First-principles data

At the DFT (r2SCAN) level, Bi2O2(BO3) [Cmc21] shows a σ_abs/V for a small spherical nanoparticle in water at λ = 400–700 nm of 9.2 μm²/μm³ and a σ_abs/V for a small spherical nanoparticle in water at λ = 700–1350 nm of 14 μm²/μm³.

According to DFT (r2SCAN), Pt5AlP [P4/mmm] has a σ_abs/V for a small spherical nanoparticle in water at λ = 400–700 nm of 10 μm²/μm³ and a σ_abs/V for a small spherical nanoparticle in water at λ = 700–1350 nm of 2.2 μm²/μm³.

According to DFT (r2SCAN), Ni3SrZn2 [P6/mmm] has a σ_abs/V for a small spherical nanoparticle in water at λ = 400–700 nm of 23 μm²/μm³ and a σ_abs/V for a small spherical nanoparticle in water at λ = 700–1350 nm of 4.6 μm²/μm³.

At the DFT (r2SCAN) level, In3Pd2Zr3 [P-62m] shows a σ_abs/V for a small spherical nanoparticle in water at λ = 400–700 nm of 15 μm²/μm³ and a σ_abs/V for a small spherical nanoparticle in water at λ = 700–1350 nm of 3.8 μm²/μm³.